Compound & Space group & Theory & Result \\
\hline
MnPd₂ & P4/mmm & r2SCAN & unit cell volume (6 atoms) 88.50 Å³ \\
Sn & Pm-3m & LDA & unit cell volume 27.22 Å³; number of atoms in the cell 1 \\
cubic CaZrO3 & Pm-3m & rigid-ion Morse (force field) & unit cell volume 70.16 Å³; number of formula units Z 1 \\
CoPd₂PtSe₆ & R3̄ & vdW-DF-C09 & unit cell volume (hexagonal axes) 571.7 Å³; number of formula units Z 3 \\
RbCeMgCl₆ & P3̄1c & r2SCAN+U & unit cell volume 591.8 Å³; number of atoms in the cell 18 \\
TiWRh₂ & P4/mmm & PBEsol & unit cell volume (4 atoms) 57.74 Å³; volume per atom 14.43 Å³ \\
brookite (titanium dioxide) & - & r2SCAN+rVV10 & unit cell volume 255.6 Å³; number of formula units Z 8 \\
OsNi₅ & Cmmm & HSE06 & unit cell volume 132.2 Å³; number of atoms in the cell 12; volume per atom 11.02 Å³ \\
Sc₂VN₃ & P3̄m1 & r2SCAN & unit cell volume (6 atoms) 62.58 Å³; volume per atom 10.43 Å³ \\
K3FeO4 & P21/m & r2SCAN & unit cell volume 283.5 Å³; number of atoms in the cell 16 \\
La₄NiBe & Amm2 & r2SCAN & unit cell volume 348.0 Å³; number of atoms in the cell 12 \\
HfInSe & P4/nmm & PBEsol & unit cell volume (Z = 2) 124.6 Å³ \\
NdZnSbO & P4/nmm & HSE06 & unit cell volume (8 atoms) 167.0 Å³ \\
Li2CoAlO4 & R-3m & r2SCAN & unit cell volume (hexagonal axes) 191.3 Å³; number of atoms in the cell 24 \\
Mg₄TaNbN₆ & C2 & HSE06 & unit cell volume 292.7 Å³; number of atoms in the cell 24 \\
MnRh₆Sn & P4/mmm & r2SCAN & unit cell volume (8 atoms) 115.0 Å³ \\
Ga₄TeSe₂S & P3m1 & MACE-MPA-0+D3(BJ) (machine-learned potential) & unit cell volume 202.6 Å³; number of atoms in the cell 8 \\
K2NiCl5 & I4mm & optPBE-vdW & unit cell volume (16 atoms) 437.8 Å³ \\
SrAu₂Al₂ & P4/nmm & MS1 & unit cell volume (10 atoms) 211.6 Å³ \\
WSTe & Cm & MACE-MPA-0+D3(BJ) (machine-learned potential) & unit cell volume 384.0 Å³; number of formula units Z 6 \\
RuCoPdSi₆ & Imm2 & PBEsol & unit cell volume (Z = 2) 255.1 Å³ \\
MgZrZn₆ & P4/mmm & PET-OMat-S (machine-learned potential) & unit cell volume (8 atoms) 133.3 Å³; volume per atom 16.66 Å³ \\
MgO & P4/mmm & LDA & unit cell volume (2 atoms) 29.79 Å³ \\
PbMnC₂O₆ & R3̄m & PBEsol & unit cell volume (hexagonal axes, 30 atoms) 361.2 Å³ \\
CaCu2Ga & R-3m & PBEsol & unit cell volume (hexagonal axes, Z = 3) 222.0 Å³ \\
C₁₀H₁₇ON & P1 & r2SCAN+rVV10 & unit cell volume 230.6 Å³; number of formula units Z 1 \\
AuAsO₄ & I4̄ & HSEsol & unit cell volume (12 atoms) 160.3 Å³ \\
Zn5S3SeTe & Imm2 & r2SCAN & unit cell volume 436.4 Å³; number of formula units Z 2 \\
Ga₇P₂As₅ & R3m & PBE & unit cell volume (hexagonal axes, Z = 3) 962.1 Å³; volume per atom 22.91 Å³ \\
Sr2LaMg3Pd6Hg3 & F222 & PBEsol & unit cell volume (60 atoms) 1288 Å³ \\
Rb₂NaBi & P6₃/mmc & HSE06 & unit cell volume 351.7 Å³; number of formula units Z 2 \\
NbRu3 & P63/mmc & HSE06 & unit cell volume (8 atoms) 114.1 Å³; volume per atom 14.26 Å³ \\